Computed values

## AlGeO₂ (R3̄m)
r2SCAN results
net magnetic moment: 0.00 μB per formula unit

## Ca₂FeCoO₅ (Cc)
r2SCAN results
net magnetic moment: 0.00 μB per formula unit

## Rb₃PtO₄ (I4/mmm)
r2SCAN results
net magnetic moment: 0.00 μB per formula unit

## NaAgInCl₆ (P312)
r²SCAN+rVV10 results
net magnetic moment: 1.00 μB per formula unit

## Na₃GaP₂ (Ibam)
r²SCAN+rVV10 results
net magnetic moment: 0.00 μB per formula unit

## Hf₃Co₄Zn (R3̄m)
r2SCAN results
net magnetic moment: 2.13 μB per formula unit

## L12 Ni3Co (Pm-3m)
r²SCAN+SOC results
net magnetic moment: 4.13 μB per formula unit

## CsAgF₃ perovskite
HSE06 results
net magnetic moment: 0.00 μB per formula unit